Simulation summary

Within DFT-r2SCAN, La3HfN4 (Cmmm) is found to have a NN Hf–N separation of 2.26 Å and a NN La–N separation of 2.55 Å. La2Ir3CuSi4 (P-4m2) was studied in DFT-r2SCAN, where its C$_{abs}$/V of a small sphere in water (400–700 nm) equals 23 μm²/μm³ and its C$_{abs}$/V of a small sphere in water (700–1350 nm) equals 5.3 μm²/μm³. Within MACE-MPA-0 (machine-learned potential), stannite-type Cu$_{2}$HgSnS$_{4}$ is found to have a lowest optical-branch frequency at the BZ center (negative for an imaginary mode) of 45.84 cm⁻¹. tetragonal K$_{2}$NiCl$_{5}$ (#107) was studied in DFT-HSE06, where its theoretical E$_{g}$ (direct) equals 1.43 eV.